Crystal & Space group & Theory & Result \\
\hline
Fe-Co-Pd compound Fe2CoPd & Cmcm, #63 & EAM (force field) & unit cell volume (16 atoms) 195.6 Å³ \\
Mg2Sc2Ti5O2N7 & I4/mmm, #139 & r2SCAN+rVV10 & unit cell volume (Z = 2) 353.5 Å³; volume per atom 9.820 Å³ \\
CsLiTeO4 & F-43m, #216 & r2SCAN & unit cell volume 616.6 Å³; number of atoms in the cell 28 \\
Pb4SnS3Te2 & I4mm, #107 & SevenNet-0 (machine-learned potential) & unit cell volume (20 atoms) 602.0 Å³ \\
Nb-V-Pd compound NbV3Pd8 & C2/m, #12 & PET-MAD-S 1.6 (machine-learned potential) & unit cell volume 348.3 Å³; number of formula units Z 2 \\
Mo-Ni-Al compound MoNi3Al2 & P4/mmm, #123 & optPBE-vdW & unit cell volume 75.07 Å³; number of atoms in the cell 6 \\
NbS3-I & P-1 & HSE06+D3 & unit cell volume (Z = 4) 287.8 Å³; volume per atom 17.99 Å³ \\
cesium dysprosium zinc telluride CsDyZnTe3 & Cmcm, #63 & revPBE+D3 & unit cell volume 830.9 Å³; number of formula units Z 4; volume per atom 34.62 Å³ \\